Computed values

Within r2SCAN+SOC, CoCuPt2Ti2Zn2 (P-4m2, #115) is found to have a magnetic anisotropy constant of -0.33 MJ/m³ and a magnetic anisotropy energy of -0.23 meV per magnetic atom. Mn3Ir5 (Cmmm) was studied in r2SCAN+SOC, where its magnetic anisotropy constant equals 4.22 MJ/m³, its magnetic anisotropy energy equals 0.97 meV per magnetic atom, its magnetic anisotropy field equals 48 T, its magnetic hardness parameter equals 10.49, its bound on the energy product equals 10 kJ/m³ and its spin magnetisation equals 0.22 T. CrHf2Ir (P4/mmm, #123) was studied in r2SCAN+SOC, where its magnetic anisotropy constant equals 0.50 MJ/m³, its magnetic anisotropy energy equals 0.21 meV per magnetic atom and its spin magnetisation equals 0.18 T. Within r2SCAN+SOC, MnN2Ti (I41/amd, #141) is found to have a magnetic anisotropy constant of 1.31 MJ/m³, a magnetic anisotropy energy of 0.31 meV per magnetic atom, a magnetic anisotropy field of 2.9 T, a magnetic hardness parameter of 1.14, a bound on the energy product of 252 kJ/m³ and a spin magnetisation of 1.13 T.